Calculated properties

Ge–Sb–Se glass (10 at.% Ge, 24 at.% Sb and 66 at.% Se); r²SCAN (remark: a learned potential made the glass); zero-frequency dielectric constant 17.7